- SrAu2InAl in P4/nmm: DFT (r2SCAN) unit-cell volume 229.0 Å³, number of atoms in the cell 10, volume per atom 22.90 Å³
- Ir4Bi4Se3S in R3: DFT-PBEsol unit-cell volume (hexagonal axes) 735.2 Å³, number of atoms in the cell 36, volume per atom 20.42 Å³
- RuIrCo in P3m1: DFT-PBEsol unit-cell volume 38.24 Å³, number of atoms in the cell 3
- Sr7Pt8GaOF47 in P1: r2SCAN0 unit-cell volume (Z = 1) 946.6 Å³